orthorhombic LuFeO3 / r2SCAN+U / rms displacement along one axis at 298 K (Lu): 0.068 Å / rms displacement along one axis at 298 K (Fe): 0.063 Å / rms displacement along one axis at 298 K (O): 0.076 Å
V3SIBr6 (Cm) / r2SCAN+U+rVV10 / magnetisation: 0.24 T
SrNbF6 (Fm-3m), -2.4% uniaxial strain along [110] / PBEsol / reflectance at 589 nm: 3.035 % / refractive index at 589 nm: 1.422 / extinction coefficient at 589 nm: 0.003 / refractive index at 193 nm: 2.068 / extinction coefficient at 193 nm: 0.046
α-Al2O3 (R-3c), substitutional Si impurity at the Al site neighboring H at an interstitial site / HSE06 (remark: Si_Al–H_i(-2) has rearranged away from the named sites) / binding energy (positive if they attract) (Si_Al(-1) + H_i(-1) → Si_Al–H_i(-2)): 1.54 eV
Ga2Al2AsSb3 (C2) / r²SCAN / hole mass (harmonic mean over directions): 0.157 m_e / shear modulus (Hill average): 35.93 GPa / Young's modulus (Hill average): 89.55 GPa / Poisson's ratio (Hill average): 0.246 / Vickers hardness (empirical estimate): 5.426 GPa
AgCo(SO4)2 (C2/m) / r2SCAN+U / log moment slope with log volume: -0.07 / hydrostatic bulk modulus: 57.8 GPa
SO2 (Aea2) / r2SCAN+rVV10 / electron density of states mass: 2.8 m_e / effective density of conduction states at 300 K: 1.2e+20 per cm³ / distance to the next conduction band: 0.22 eV / hole mass: 2.0 m_e / hole density of states mass: 2.1 m_e / effective density of valence states at 300 K: 7.7e+19 per cm³
Pd2P (Fm-3m), (111) surface, 16.3 Å thick / AM05 (remark: doubtful: it includes the strain energy of another functional's geometry) / surface energy: 0.9 J/m²
La3GaC (Pnma), (001) surface / r²SCAN / surface energy: 0.8 J/m²
CaGa2Te4 (I422) / r2SCAN+rVV10 / energy of formation: -0.8 eV per atom
antifluorite Be2B (Fm-3m) / RPBE / bulk modulus: 142 GPa [lab value: bulk modulus 124 GPa (298 K, adiabatic)]
WMn2Pt5 (Cmmm) / r²SCAN / density: 17.63 g/cm³ / energy above competing phases: 117 meV/atom / cohesive energy: 5.78 eV/atom / states at Fermi level: 0.46 per eV per atom
Ca3Ag6In5 (Immm) / r²SCAN / colour CIELAB (L*): 85 / colour CIELAB (a*): -3 / colour CIELAB (b*): 6 / colour CIELAB (C*): 6
kesterite CuZn2InS4 / HSE06 / net moment: 0.0 μB per atom
Ca(NH2)2 (P21/c) / r²SCAN / mean longitudinal polar phonon: 56 meV
Be31CoO32 (Fmm2) / r²SCAN / volume: 7 Å³ per atom
Sc4Nb2Ga3N3 (C2/c) / r²SCAN / states at the Fermi level: 0.23 per eV per atom
BeCu2Cl4 (I-42m), at 16 GPa / BEEF-vdW / theoretical smallest direct gap: 2.926 eV
V8WGe (I41/a), (130) surface / r²SCAN / surface energy: 2.8 J/m²
Ga3AlO6 (R-3), N on O's site, site 18f at 0.0 0.3 0.38 / r2SCAN with HSE06 band edges (remark: further charges may be stable) / transition level above valence band (0/-1): 2.37 eV / transition level below conduction band (0/-1): 2.90 eV
Pd2V3TeS6 (P-62m) / r²SCAN / states at the Fermi level: 0.50 per eV per atom
LiUSn2S5 (Cmc21) / r2SCAN+rVV10 shifted to the HSE06 gap / refractive index at 589 nm (along a): 3.39 / refractive index at 589 nm (along b): 3.44 / refractive index at 589 nm (along c): 2.92
C14H8S4 (Cc) / r2SCAN+rVV10 / shear modulus: 6.0 GPa / Young's modulus: 15.3 GPa / Poisson ratio: 0.28 / density: 1.65 g/cm³ / hydrostatic bulk modulus: 10.9 GPa / universal anisotropy index: 3.8
GeTe (11-20) [R3m]/Sm2O2S (0001) [P-3m1] interface / r2SCAN+rVV10 with HSE06 band edges (remark: 4f levels left out) / valence offset (film less substrate): 2.15 eV / conduction offset (film less substrate): -1.07 eV
Y4SnC2Bi (P-6m2) / r²SCAN / band centre from the Fermi level (filled shells, C 2p): -1.77 eV / electrons per atom (filled shells, Bi 6s): 1.7 / band centre from the Fermi level (filled shells, Bi 6s): -11.08 eV / electrons per atom (filled shells, Bi 6p): 3.5 / band centre from the Fermi level (filled shells, Bi 6p): -2.66 eV
CdGaAsS (R3m), -2% biaxial strain in the (0001) plane / GW (G0W0 from HSE06) / theoretical band gap: 1.8 eV
C7H11NO3S (Cc) / r2SCAN+rVV10 shifted to the HSE06 gap / refractive index at 589 nm (at 30° from c): 1.65 / refractive index at 589 nm (along b): 1.67 / refractive index at 589 nm (at 46° from a): 1.67
Ca3InN3 (Cmcm) / r²SCAN / isochoric specific heat at 298 K: 0.531 J/(g K)
Mn2SnS4 (P2/m) / HSE06 / theoretical band gap: 0.0 eV
HfMo2 (Fd-3m), (100) surface / r²SCAN / work function: 3.8 eV
NaSbO2 (C2/c) / r²SCAN (remark: without LO-TO splitting) / top optical phonon: 605 cm⁻¹
CuCd(SeO3)2 (P21/c) / r2SCAN+D3 (remark: in its own antiferromagnetic order) / net moment: 0.0 μB per atom